{"formula": "MnPtCu2", "sg": "P4/mmm", "xc": "DFT-r2SCAN", "interband contribution to ε_2 at 0.5 eV": 41, "interband contribution to ε_2 at 0.75 eV": 34, "interband contribution to ε_2 at 1 eV": 18, "interband contribution to ε_2 at 1.25 eV": 24, "interband contribution to ε_2 at 1.5 eV": 35, "interband contribution to ε_2 at 2 eV": 32}
{"formula": "Pd2AgZn3", "sg": "P4/mmm", "xc": "DFT-r2SCAN", "resistivity–mean free path product along the worst axis [×10⁻¹⁶ Ω m²]": 10.7}
{"formula": "ordered ScZr0.5Ti0.5N2", "sg": "P2/m", "xc": "DFT-r2SCAN", "interband contribution to ε_2 at 3 eV": 2.9, "interband contribution to ε_2 at 5 eV": 6.6}
{"formula": "Cs2PdNp3O12", "sg": "R-3m", "xc": "DFT-HSE06", "computed min. direct gap [eV]": 2.65}
{"formula": "Yb4As3 (100) surface", "sg": "I-43d", "case": "outermost layer a half-occupied layer of As, subsurface 2 Yb", "xc": "r2SCAN+rVV10", "WF [eV]": 3.6}
{"formula": "Mg3IrO6", "sg": "R-3", "xc": "DFT-r2SCAN", "Curie point temperature [K]": 127, "MFA critical temperature T_c [K]": 171, "θ_CW [K]": -222, "spin-wave bandwidth [meV]": 33}
{"formula": "Sr3P2", "sg": "I-42d", "xc": "r2SCAN+rVV10", "NN Sr–P separation [Å]": 2.98}
{"formula": "TaNi3", "sg": "Pmmn", "xc": "DFT-r2SCAN", "average Bader volume of Ta [Å^3]": 12.5, "average Bader volume of Ni [Å^3]": 11.8}
{"formula": "Au2SnBi", "sg": "R-3m", "xc": "DFT-r2SCAN", "average Bader volume of Au [Å^3]": 25.6, "average Bader volume of Sn [Å^3]": 20.3, "average Bader volume of Bi [Å^3]": 25.2}
{"formula": "LiCr2P3O10", "sg": "P2_1/m", "xc": "r2SCAN+U", "heat of formation [eV atom⁻¹]": -2.4}
{"formula": "monoclinic Pt3Si (11-1)/cubic CaS (100) stack", "xc": "r2SCAN+rVV10", "remark": "this method failed a lab check: work of separation", "work of separation [J/m^2]": 1.23}
{"formula": "NO2", "sg": "Im-3", "case": "at 2 GPa", "xc": "DD-RSH-CAM", "computed E_g (direct) [eV]": 7.491}
{"formula": "K3(SeO4)F", "sg": "I4/mcm", "case": "H in an interstitial position (H_{i})", "xc": "r2SCAN with HSE06 band edges", "ZPL (h⁺ capture at q = -1) [eV]": 3.71, "lattice reorganization energy λ (h⁺ capture, initial q = -1) [eV]": 1.70, "photoluminescence peak energy for radiative recombination of a valence-band hole with the defect in charge state -1 [eV]": 2.02, "emission linewidth at 300 K for hole capture by the -1 charge state [eV]": 0.79}
{"formula": "Hf4TiSe8Te2", "sg": "P3m1", "xc": "rev-vdW-DF2", "DOS near E_F (about ±0.4 eV) [states/eV per atom]": 0.268}
{"formula": "La2C2S", "sg": "C2/c", "xc": "DFT-r2SCAN", "single-crystal elastic constant C46 [GPa]": -13.0}
{"formula": "Sr2SiTe2Se2", "sg": "P2_1/m", "xc": "r2SCAN with spin–orbit coupling", "r2SCAN E_g w/ SOC [eV]": 1.26}
{"formula": "K2SrCu2Ge2Se6", "sg": "C2", "xc": "r2SCAN+rVV10", "total magnetic moment per atom [μB/atom]": 0.0}
{"formula": "Ti6IrHg", "sg": "Pm-3", "xc": "DFT-r2SCAN", "g(E_F) [per eV per atom]": 0.77}
{"formula": "InBiO2", "sg": "P63/mmc", "xc": "r2SCAN+SOC", "atomic volume [Å³/atom]": 17}
{"formula": "TlInMo2O8", "sg": "P-3m1", "xc": "DFT (LDA)", "reciprocal of the direction-averaged inverse hole effective mass [m_e]": 1.671, "G_Hill [GPa]": 11.62, "Young's modulus (Voigt–Reuss–Hill average) [GPa]": 32.53, "c11 [GPa]": 93.86, "c12 [GPa]": 59.77}
{"formula": "Sc4Ni2PdCu", "sg": "R-3m", "xc": "DFT-r2SCAN", "mean Bader charge on scandium atoms [e]": 1.52, "mean Bader charge on nickel atoms [e]": -1.48, "mean Bader charge on palladium atoms [e]": -1.75, "mean Bader charge on copper atoms [e]": -1.36}
{"formula": "amorphous Ni51Cu30P19", "xc": "DFT-r2SCAN", "remark": "a learned potential made the glass; this method failed its lab check", "κ_tot at 100 K [W/mK]": 2.43, "κ_tot at 150 K [W/mK]": 3.45, "κ_tot at 200 K [W/mK]": 4.40, "κ_tot at 250 K [W/mK]": 5.34, "κ_tot at 400 K [W/mK]": 8.15, "κ_tot at 500 K [W/mK]": 10.0}
{"formula": "C14H8CuN4S2", "sg": "C2/c", "xc": "r2SCAN+rVV10", "atomic volume [Å³/atom]": 11}
{"formula": "aluminum antimonide (AlSb)", "case": "C on the Sb site (C_{Sb})", "xc": "DFT-HSE06", "(−/0) acceptor level above the valence band [eV]": 0.06, "(−/0) acceptor level below the conduction band [eV]": 1.71}
{"formula": "SrCaAu2", "sg": "Fm-3m", "xc": "DFT-PBEsol", "DOS near E_F (about ±0.2 eV) [states/eV per atom]": 0.669, "⟨v_F⟩ [10⁵ m/s]": 6.610, "G_Hill [GPa]": 19.55, "Young's modulus (Voigt–Reuss–Hill average) [GPa]": 51.96, "c11 [GPa]": 75.51, "c12 [GPa]": 38.22}
{"formula": "SnO2", "sg": "I4/m", "xc": "DFT-r2SCAN", "zz component of the Sn electric-field-gradient tensor in its principal axis system [×10²¹ V/m²]": 7.74, "electric field gradient asymmetry η at the tin nucleus": 0.42}
{"formula": "Be4AlAsSe4", "sg": "R3m", "xc": "DFT-r2SCAN", "computed min. direct gap [eV]": 2.94}
{"formula": "MnAl2Sb2(PO4)6", "sg": "P2_1/c", "xc": "DFT-HSE06", "computed band-gap energy [eV]": 4.2}
{"formula": "LaIrGa3", "sg": "I4mm", "case": "on the lattice of LaNiGa3", "xc": "MACE-MPA-0 (machine-learned potential)", "lowest optical phonon frequency at Γ (imaginary shown as negative) [cm^-1]": 65.92}
{"formula": "cadmium indium selenide (CdIn2Se4)", "sg": "I-42m", "xc": "r2SCAN+rVV10", "G-modulus [GPa]": 16.3, "Young's modulus E [GPa]": 42.4, "Poisson's coefficient ν": 0.30, "density ρ [g/cc]": 5.50, "modulus of hydrostatic compression [GPa]": 34.9, "universal elastic anisotropy index": 1.7, "observed": "CdIn2Se4 (P-42m): density = 5.54 g/cm³ (direct experimental density, not x-ray)"}
{"formula": "YSiF7", "sg": "P21", "xc": "DFT-r2SCAN", "position of the strongest infrared absorption band [cm^-1]": 683, "integrated molar absorption coefficient of the strongest IR band [km/mol]": 641, "sum of infrared (IR) band intensities [km/mol]": 3594, "maximum polar-mode LO frequency ω_LO [cm^-1]": 849}
{"formula": "CuHg2TeO6", "sg": "C2/m", "xc": "r2SCAN+U", "computed band-gap energy [eV]": 0.6}